DFT results

Q: What does r²SCAN give for Ti₆Ir₇Ga₁₆ [Fm3̄m, #225]?
A: The ρ_calc is 10.2 g/cm³.

Q: What does r²SCAN+rVV10 give for LiAl(N₃)N [Pmn2₁, #31]?
A: The ρ_calc is 2.35 g/cm³, the energy above the lowest-energy combination of other phases is 122 meV atom⁻¹ and the atomisation energy per atom is 4.70 eV/atom.

Q: What does r²SCAN+rVV10 give for a-Hf₂₂.₅Lu₁₀.₅Ti₂.₁O₆₄.₉ (remark: a learned potential made the glass)?
A: The density d is 9.10 g/cm³.

Task: estimate the r²SCAN result for ScHf₇Os₈ [P4/mmm, #123].
Answer: ρ_calc 17.19 g/cm³, energy above the lowest-energy combination of other phases -2 meV atom⁻¹, atomisation energy per atom 7.85 eV/atom and DOS at EF 0.15 per eV per atom

Task: estimate the r²SCAN+rVV10 result for a-Sn₂₃.₇Zn₅.₄Ga₄.₃Ge₂.₅O₆₄.₂ (remark: a learned potential made the glass).
Answer: volumetric mass density 6.174 g/cm³, elastic modulus (E) 118.959 GPa, average cation coordination 5.395, mean bond length 2.023 angstrom and energy of formation ΔEf -1.751 eV/atom

Q: What does r²SCAN+rVV10 give for V3Tc3MnRu [R-3m]?
A: The ρ_calc is 9.34 g/cm³, the atomisation energy per atom is 5.96 eV/atom and the DOS at EF is 0.469 per eV per atom.

Task: estimate the r²SCAN+rVV10 result for RbLaIn₄I₈ [I4̄, #82].
Answer: ρ_calc 5.14 g/cm³ and atomisation energy per atom 2.96 eV/atom

Measurements on CaMoO4 (I41/a) find a density of 4.34 g/cm³ (powellite).
Task: estimate the r²SCAN result for scheelite-type CaMoO₄.
Answer: ρ_calc 4.27 g/cm³, energy above the lowest-energy combination of other phases -186 meV atom⁻¹ and atomisation energy per atom 5.93 eV/atom

Task: estimate the r²SCAN+rVV10 result for LiAlC [R-3m].
Answer: ρ_calc 2.05 g/cm³, energy above the lowest-energy combination of other phases 106 meV atom⁻¹ and atomisation energy per atom 4.49 eV/atom

Q: What does r²SCAN give for Zn₂Sn₂Sb₃N [C2, #5]?
A: The ρ_calc is 6.03 g/cm³, the energy above the lowest-energy combination of other phases is 134 meV atom⁻¹, the atomisation energy per atom is 2.71 eV/atom and the DOS at EF is 0.02 per eV per atom.

Task: estimate the r²SCAN result for Ti₂CrPt [Ama2, #40] (remark: not the ground state; doubtful).
Answer: ρ_calc 9.393 g/cm³, nearest-neighbor distance averaged over all atoms 2.525 angstrom, unit-cell parameter a 5.016 angstrom, lattice constant b 6.946 angstrom, lattice parameter c 6.958 angstrom and mean distance between the chromium site and the 14 closest atoms 2.874 angstrom

Task: estimate the a learned potential result for a-Si₁₃.₈Sc₉.₈Ta₉.₈Al₂.₉O₄₉.₁N₁₄.₇.
Answer: volumetric mass density 4.602 g/cm³, atomic number density 75.546 atoms/nm³ and mean coordination of the cations 4.895

Q: What does r²SCAN give for ScAgGa [P6̄2m, #189]?
A: The ρ_calc is 6.713 g/cm³, the nearest-neighbor distance averaged over all atoms is 2.761 angstrom, the unit-cell parameter a is 7.456 angstrom, the lattice parameter c is 3.430 angstrom and the mean distance between the silver site and the 9 closest atoms is 2.802 angstrom.

In experiments on N2H2O2 (solid, P21/c), the density is 1.81 g/cm³ (298 K).
Task: estimate the rev-vdW-DF2 result for N₂H₂O₂ [C2/c, #15].
Answer: ρ_calc 1.86 g/cm³ and energy above the lowest-energy combination of other phases 315 meV atom⁻¹

Task: estimate the r²SCAN result for LaTh₂Mn₃C₆ [Amm2, #38].
Answer: ρ_calc 8.15 g/cm³, energy above the lowest-energy combination of other phases 15 meV atom⁻¹, atomisation energy per atom 6.23 eV/atom and DOS at EF 0.24 per eV per atom

Task: estimate the r²SCAN+rVV10 result for a-Al₂₀.₉Si₁₆.₄O₅₉.₅N₃.₁ (remark: a learned potential made the glass).
Answer: density d 2.76 g/cm³

Q: What does r²SCAN+rVV10 give for Ag₂Pb₂O₃ [I4/mmm, #139]?
A: The ρ_calc is 8.35 g/cm³ and the atomisation energy per atom is 3.69 eV/atom.

Q: What does r²SCAN+rVV10 give for RbLiY2Ge2S6 [P21/m]?
A: The ρ_calc is 3.36 g/cm³, the energy above the lowest-energy combination of other phases is 90 meV atom⁻¹ and the atomisation energy per atom is 4.63 eV/atom.

Task: estimate the r²SCAN+rVV10 result for Ba4La3H17 [R-3].
Answer: ρ_calc 4.38 g/cm³, energy above the lowest-energy combination of other phases 27 meV atom⁻¹ and atomisation energy per atom 3.21 eV/atom

Task: estimate the r²SCAN result for zircon-type YCrO₄.
Answer: ρ_calc 4.31 g/cm³, energy above the lowest-energy combination of other phases -14 meV atom⁻¹ and atomisation energy per atom 6.00 eV/atom

Q: What does r²SCAN give for Mg₈TiSi₃S₁₆ [Pm, #6]?
A: The ρ_calc is 2.469 g/cm³, the nearest-neighbor distance averaged over all atoms is 2.274 angstrom, the unit-cell parameter a is 5.953 angstrom, the lattice constant b is 7.443 angstrom, the lattice parameter c is 12.74 angstrom and the β (conventional cell) is 90.10 °.

Q: What does rev-vdW-DF2 give for Pr3Nd2N4 [P-3m1]?
A: The ρ_calc is 7.24 g/cm³, the energy above the lowest-energy combination of other phases is 6 meV atom⁻¹ and the DOS at EF is 0.43 per eV per atom.

Task: estimate the r²SCAN+rVV10 result for a-In₂₄.₈Ga₁₁.₄Sn₃.₁O₆₀.₆ (remark: a learned potential made the glass).
Answer: volumetric mass density 6.440 g/cm³, elastic modulus (E) 113.340 GPa, average cation coordination 5.400, mean bond length 2.087 angstrom and energy of formation ΔEf -1.839 eV/atom

Q: What does r²SCAN+rVV10 give for Cu₃BeTe₄ [I4̄2m, #121]?
A: The ρ_calc is 6.16 g/cm³, the energy above the lowest-energy combination of other phases is 47 meV atom⁻¹, the atomisation energy per atom is 3.41 eV/atom and the DOS at EF is 0.51 per eV per atom.